revTPSS predicts that ZrTa2W3 [P4/mmm, tetragonal] has a unit cell volume of 103.3 Å³ and a number of formula units Z of 1.
rev-vdW-DF2 gives Pd3Si2S6 [R-3m, rhombohedral] a unit cell volume (hexagonal axes) of 886.1 Å³ and a number of atoms in the cell of 33.
PET-OMat-S (machine-learned potential) predicts that Ga3Al2As4Sb [Imm2, orthorhombic] has a unit cell volume of 498.8 Å³ and a number of atoms in the cell of 20.
HSE06 hybrid DFT predicts that La3BiO3 [C2/m, monoclinic] has a unit cell volume of 626.7 Å³, a number of atoms in the cell of 28 and a volume per atom of 22.38 Å³.
GGA-PBEsol gives YRh2Si2 [I4/mmm] a unit cell volume of 159.7 Å³ and a number of atoms in the cell of 10.
PBEsol+D3 gives Al2NP [R3m] a unit cell volume (hexagonal axes) of 178.6 Å³ and a number of atoms in the cell of 12.
Stillinger-Weber (force field) gives HgCd3S3Se [P3m1, trigonal] a unit cell volume of 204.7 Å³ and a number of formula units Z of 1.
optB88-vdW predicts that FeSbSe [P21/c, monoclinic] has a unit cell volume of 221.4 Å³, a number of atoms in the cell of 12 and a volume per atom of 18.45 Å³.
r2SCAN+U predicts that Cs2NaTiF6 [C2/m, monoclinic] has a unit cell volume (40 atoms) of 700.8 Å³.
HSE06 hybrid DFT predicts that SiGe7 [Pmm2, orthorhombic] has a unit cell volume of 180.4 Å³ and a number of formula units Z of 1.
GGA-PBE predicts that Sn3C2Ge [P3m1, trigonal] has a unit cell volume of 122.6 Å³ and a number of formula units Z of 1.
MACE-MPA-0 (machine-learned potential) gives TiSiO4 [F-43m, cubic] a unit cell volume of 501.0 Å³, a number of formula units Z of 4 and a volume per atom of 20.87 Å³.